First-principles data

Crystal & Space group & Case & Functional & Result \\
\hline
CuPtO4 & I41md & - & r2SCAN & sizes of spin moments (with spin-orbit coupling, Cu) 0.82 μB; sizes of spin moments (with spin-orbit coupling, Pt) 0.26 μB; net spin moment (with spin-orbit coupling) 0.88 μB per formula unit \\
hexagonal Co1 Ir1 & P-6m2, #187 & Ir-193 Moessbauer spectrometry & r2SCAN & isomer shift against Ir metal (Ir) 0.63 mm/s \\